Formula & Space group & Method & Result \\
\hline
trigonal CsCaTbBr$_6$ & P$\bar{3}$1c, No. 163 & r2SCAN+rVV10 shifted to the HSE06 gap & refractive index at long wavelengths 1.70; electronic permittivity 2.89; refractive index at 589 nm 1.73; birefringence at long wavelengths 0.002; birefringence at 589 nm 0.002; Abbe number 33 \\
tetragonal Hg$_3$BeTe$_4$ & I$\bar{4}$2m, No. 121 & r2SCAN+rVV10 shifted to the HSE06 gap & refractive index at long wavelengths 3.24; electronic permittivity 10.5; refractive index at 589 nm 3.92; birefringence at long wavelengths 0.071; birefringence at 589 nm 0.117; onset of direct absorption at 1 per μm 0.92 eV \\
C14H10O5 & C2/c & r2SCAN+rVV10 shifted to the HSE06 gap & refractive index at long wavelengths 1.79; electronic permittivity 3.22; refractive index at 589 nm 1.85; birefringence at long wavelengths 0.347; birefringence at 589 nm 0.396; Abbe number 17 \\
tetragonal KLi$_2$CuI$_4$ & I$\bar{4}$2m, No. 121 & r2SCAN+rVV10 shifted to the HSE06 gap & refractive index at long wavelengths 1.92; electronic permittivity 3.68; refractive index at 589 nm 1.97; birefringence at long wavelengths 0.050; birefringence at 589 nm 0.055; Abbe number 24 \\